Formula; Symmetry; Case; Theory; Remark; Result; measured
GeO; Pmn21; at 300 K; r2SCAN+rVV10; -; "κ-weighted median phonon group velocity for transport along the most conductive direction 2.6 km s⁻¹; median relaxation time of heat-carrying phonons along the highest-κ direction 10 ps"; -
SrSi7N10; Pc; Li on Sr's site; r2SCAN with HSE06 band edges; further charges may be stable; "zero-phonon line energy E_ZPL for capture of an electron by the defect with charge 0 4.25 eV; dFC (electron capture, initial charge state 0) 0.91 eV; mean phonon energy Eph for capture of an electron by the 0 charge state 86 meV; HR factor S, lower limit (e⁻ capture, charge state 0) 10.6; classical energy barrier to non-radiative electron capture by the defect in charge state 0 3.06 eV; peak emission energy Eem for electron capture at charge 0 (if radiative) 3.34 eV"; -
barium platinum iridium nitride Ba2PtIrN2; Pmmm; -; r2SCAN; -; "Ir–N nearest-neighbor distance 1.89 Å; Pt–N nearest-neighbor distance 1.92 Å; Ba–N nearest-neighbor distance 2.86 Å"; -
Mo0.361W0.639Se2; P63/mmc; random solid solution; HSE06; -; calculated E_gap 1.45 eV; -
Tm2O3; C2/m; -; r2SCAN; -; ΔEf -3.98 eV atom⁻¹; Tm2O3 (C-type (bcc), Ia-3): formation enthalpy = -1889 kJ/mol (298.15 K)
intermetallic Y6MgRu2; Immm; -; r2SCAN; -; compression modulus 58 GPa; -
monoclinic ZrO2; P21/c; Ti on Zr's site next to a vacancy of Zr; HSE06; "the host may rearrange around Ti_Zr–v_Zr(-2); Ti_Zr–v_Zr can rearrange into a lower defect"; "(2-/4-) defect level above the top of the valence band 2.01 eV; (2-/4-) defect level below the bottom of the conduction band 3.20 eV"; -
bismuth gallium oxide BiGaO3; R-3; -; r2SCAN+rVV10; -; "per-atom electron population of the occupied Bi(6s) states 1.6; DOS-weighted average of E − E_VBM over occupied Bi 6s states -8.21 eV; per-atom electron population of the occupied Bi(6p) states 1.5; DOS-weighted average of E − E_VBM over occupied Bi 6p states -2.97 eV; per-atom electron population of the occupied Ga(4s) states 0.5; DOS-weighted average of E − E_VBM over occupied Ga 4s states -5.47 eV"; -